{"compound": "GeSi9", "space_group": "R3m", "method": "PET-OMAD-S (machine-learned potential)", "volume of the conventional unit cell (hexagonal axes) [Å³]": 608.0, "number of formula units Z": 3}
{"compound": "cubic In31TiP32", "space_group": "P-43m, #215", "method": "DFT (r2SCAN)", "volume of the conventional unit cell [Å³]": 1643, "number of atoms in the cell": 64}
{"compound": "Ti2ZnN", "space_group": "R-3m", "method": "DFT-PBEsol", "volume of the conventional unit cell (hexagonal axes) [Å³]": 152.4, "number of atoms in the cell": 12}
{"compound": "monoclinic LiAsSe2", "space_group": "Cc, #9", "method": "DFT (r2SCAN)", "volume of the conventional unit cell [Å³]": 364.2, "number of formula units Z": 4}
{"compound": "monoclinic FeNiHTeO6", "space_group": "P21, #4", "method": "r2SCAN+U", "volume of the conventional unit cell [Å³]": 200.2, "number of formula units Z": 2}
{"compound": "triclinic In2SiTe5", "space_group": "P-1, #2", "method": "r2SCAN+rVV10", "volume of the conventional unit cell [Å³]": 1162, "number of formula units Z": 4}
{"compound": "orthorhombic HfGe2", "space_group": "Cmcm, #63", "method": "PET-OMAD-S (machine-learned potential)", "volume of the conventional unit cell (12 atoms) [Å³]": 209.2}
{"compound": "RbMn3NbO9", "space_group": "Pmn21", "method": "PBE+U", "volume of the conventional unit cell [Å³]": 361.2, "number of atoms in the cell": 28}